Computed values

CsAsP2O8 [P-3] / r²SCAN with spin–orbit coupling / valence spin splitting: 0.00 meV / valence spin splitting coefficient α: 0.00 eV Å / conduction spin splitting: 0.00 meV / conduction spin splitting coefficient α: 0.00 eV Å
C26H36Cd2N2Se6 [P-1] / r²SCAN with spin–orbit coupling / valence spin splitting: 0.00 meV / valence spin splitting coefficient α: 0.00 eV Å / conduction spin splitting: 0.00 meV / conduction spin splitting coefficient α: 0.00 eV Å
Li5MnN4 [Pmmn] / r²SCAN with spin–orbit coupling / valence spin splitting: 0.00 meV / valence spin splitting coefficient α: 0.00 eV Å / conduction spin splitting: 0.00 meV / conduction spin splitting coefficient α: 0.00 eV Å
Tl3GeF7 [Cm] / r²SCAN with spin–orbit coupling / valence spin splitting: 4 meV / conduction spin splitting: 2 meV
C9H11BrN2O4 [P21] / r²SCAN with spin–orbit coupling / valence spin splitting: 15 meV / valence spin splitting coefficient α: 0.09 eV Å / conduction spin splitting: 0.00 meV
CdC2O2N2H6I2 [P-1] / r²SCAN with spin–orbit coupling / valence spin splitting: 0.00 meV / valence spin splitting coefficient α: 0.00 eV Å / conduction spin splitting: 0.00 meV / conduction spin splitting coefficient α: 0.00 eV Å
KNa2BiCl6 [R3] / r²SCAN with spin–orbit coupling / valence spin splitting: 19 meV / conduction spin splitting: 41 meV
Pb2InI5 [I4/mcm] / r²SCAN with spin–orbit coupling / valence spin splitting: 0.00 meV / valence spin splitting coefficient α: 0.00 eV Å / conduction spin splitting: 0.00 meV / conduction spin splitting coefficient α: 0.00 eV Å
C24H30N8O6S2 [P-1] / r²SCAN with spin–orbit coupling / valence spin splitting: 0.00 meV / valence spin splitting coefficient α: 0.00 eV Å / conduction spin splitting: 0.00 meV / conduction spin splitting coefficient α: 0.00 eV Å
C11H11ClO3 [P21] / r²SCAN with spin–orbit coupling / valence spin splitting: 0.00 meV / conduction spin splitting: 0.00 meV
AgBiF4 [P4/mmm] / r²SCAN with spin–orbit coupling / valence spin splitting: 0.00 meV / valence spin splitting coefficient α: 0.00 eV Å / conduction spin splitting: 0.00 meV / conduction spin splitting coefficient α: 0.00 eV Å
Fr2KBiF6 [Fm-3m] / r²SCAN with spin–orbit coupling / valence spin splitting: 0.00 meV / valence spin splitting coefficient α: 0.00 eV Å / conduction spin splitting: 0.00 meV / conduction spin splitting coefficient α: 0.00 eV Å
CrO3 [Amm2] / r²SCAN with spin–orbit coupling / valence spin splitting: 8 meV / conduction spin splitting: 2 meV / conduction spin splitting coefficient α: 0.17 eV Å
RbLi3S2 [C2/m] / r²SCAN with spin–orbit coupling / valence spin splitting: 0.00 meV / valence spin splitting coefficient α: 0.00 eV Å / conduction spin splitting: 0.00 meV / conduction spin splitting coefficient α: 0.00 eV Å
Rb3As2Cl9 [P-3m1] / r²SCAN with spin–orbit coupling / valence spin splitting: 0.00 meV / valence spin splitting coefficient α: 0.00 eV Å / conduction spin splitting: 0.00 meV / conduction spin splitting coefficient α: 0.00 eV Å
C8H26O4Pt2 [P-1] / r²SCAN with spin–orbit coupling / valence spin splitting: 0.00 meV / valence spin splitting coefficient α: 0.00 eV Å / conduction spin splitting: 0.00 meV / conduction spin splitting coefficient α: 0.00 eV Å
C9H8N2 [Pc] / r²SCAN with spin–orbit coupling / valence spin splitting: 0.00 meV / conduction spin splitting: 0.00 meV
C6H12N2O7P2 [P-1] / r²SCAN with spin–orbit coupling / valence spin splitting: 0.00 meV / valence spin splitting coefficient α: 0.00 eV Å / conduction spin splitting: 0.00 meV / conduction spin splitting coefficient α: 0.00 eV Å
Rb5KBr6 [C2/m] / r²SCAN with spin–orbit coupling / valence spin splitting: 0.00 meV / valence spin splitting coefficient α: 0.00 eV Å / conduction spin splitting: 0.00 meV / conduction spin splitting coefficient α: 0.00 eV Å
C12H13N5O5 [P21] / r²SCAN with spin–orbit coupling / valence spin splitting: 0.00 meV / conduction spin splitting: 0.00 meV
LaAg3(CN)6·3H2O [P63/mcm] / r²SCAN with spin–orbit coupling / valence spin splitting: 0.00 meV / valence spin splitting coefficient α: 0.00 eV Å / conduction spin splitting: 0.00 meV / conduction spin splitting coefficient α: 0.00 eV Å
Cs2Li2ZrTe4 [C222] / r²SCAN with spin–orbit coupling / valence spin splitting: 6 meV / valence spin splitting coefficient α: 0.16 eV Å / conduction spin splitting: 4 meV